Crystal & Symmetry & Theory & Remark & Pugh's ratio B/G & Longitudinal acoustic velocity [km/s] & Shear-wave speed c$_{s}$ [km/s] & Average sound velocity [km/s] & Debye temperature θ$_{D}$ [K] & κ$_{ph}$,min [W/m·K] \\
\hline
barium azide (Ba(N$_{3}$)$_{2}$) & P2$_{1}$/m, #11 & DFT-r2SCAN & - & 3.12 & 4.14 & 1.96 & 2.21 & 259 & 0.70 \\
barium cobalt uranium oxide (Ba$_{2}$CoUO$_{6}$) & Fm-3m, #225 & r²SCAN+U & - & 2.43 & 5.02 & 2.59 & 2.90 & 351 & 0.94 \\
Nb$_{2}$Si$_{2}$O$_{8}$(SO$_{4}$) & Cc, #9 & DFT-r2SCAN & - & 1.97 & 6.38 & 3.51 & 3.91 & 475 & 1.2 \\
BaYGe$_{4}$N$_{7}$ & P6$_{3}$mc, #186 & DFT-r2SCAN & - & 1.70 & 6.95 & 3.99 & 4.43 & 553 & 1.5 \\
strontium nickel oxide (Sr$_{3}$Ni$_{2}$O$_{6}$) & I4/mmm, #139 & r²SCAN+U & metallic, and in good metals electrons carry most of the heat & 1.85 & 6.01 & 3.37 & 3.75 & 472 & 1.3 \\
C14H14Mn2N2O16P2 & P-1 & r²SCAN+rVV10 & - & 3.00 & 4.99 & 2.40 & 2.70 & 376 & 1.2 \\
Ca4RhBi & C2/c & DFT-r2SCAN & metallic, and in good metals electrons carry most of the heat & 2.38 & 3.26 & 1.69 & 1.89 & 179 & 0.37 \\
LaRh2Sn & P63/mmc & DFT-r2SCAN & metallic, and in good metals electrons carry most of the heat & 2.79 & 3.84 & 1.89 & 2.12 & 229 & 0.55 \\
chromium vanadium oxide (CrV$_{5}$O$_{12}$) & C2, #5 & r²SCAN+U & - & 1.79 & 6.17 & 3.49 & 3.88 & 492 & 1.3 \\
Ti-Cu-Zn compound Ti$_{8}$Cu$_{3}$Zn & P4/mmm, #123 & DFT-r2SCAN & metallic, and in good metals electrons carry most of the heat & 2.15 & 6.09 & 3.26 & 3.64 & 436 & 1.1 \\
PbC4NH5S2 & P-1 & DFT-r2SCAN & - & 1.55 & 2.90 & 1.71 & 1.89 & 238 & 0.63 \\
Sr-La-Rh compound SrLaRh$_{4}$ & F-43m, #216 & DFT-r2SCAN & metallic, and in good metals electrons carry most of the heat & 2.99 & 4.52 & 2.17 & 2.44 & 273 & 0.70 \\
La$_{4}$AsPTe$_{2}$ & P2/m, #10 & r²SCAN+rVV10 & metallic, and in good metals electrons carry most of the heat & 1.80 & 4.37 & 2.47 & 2.75 & 260 & 0.52 \\
lanthanum rhodium copper phosphide (La$_{2}$Rh$_{3}$CuP$_{4}$) & P-4m2, #115 & DFT-r2SCAN & metallic, and in good metals electrons carry most of the heat & 2.29 & 5.52 & 2.90 & 3.24 & 376 & 0.95 \\
calcium gold silicide (CaAu$_{3}$Si) & P4/nmm, #129 & DFT-r2SCAN & metallic, and in good metals electrons carry most of the heat & 4.02 & 3.41 & 1.47 & 1.67 & 182 & 0.47 \\
cerium iridium boride (Ce$_{2}$Ir$_{5}$B$_{2}$) & R-3m, #166 & DFT-r2SCAN & metallic, and in good metals electrons carry most of the heat & 2.20 & 4.85 & 2.58 & 2.88 & 346 & 0.91 \\